DFT results

With r2SCAN, we obtain for CsMnAu5Zn2 [P1] a ρ$_{calc}$ of 10.56 g/cm³, an atomization energy per atom of 2.91 eV per atom and an electronic density of states at the Fermi level N(E$_F$) of 0.28 per eV per atom.
Calculations on Li2Ca2BeO4 [C2/m] with r2SCAN yield a ρ$_{calc}$ of 2.83 g/cm³ and an atomization energy per atom of 5.07 eV per atom.
Calculations on MnLiF$_3$ [Pna2$_1$, no. 33] with PBE yield a ρ$_{calc}$ of 3.00 g/cm³, a decomposition energy (negative if stable) of 22 meV atom⁻¹ and an atomization energy per atom of 4.35 eV per atom.
Calculations on VBiI$_5$Br [P1, no. 1] with r²SCAN+rVV10 yield a ρ$_{calc}$ of 5.33 g/cm³, a decomposition energy (negative if stable) of 31 meV atom⁻¹ and an atomization energy per atom of 2.68 eV per atom.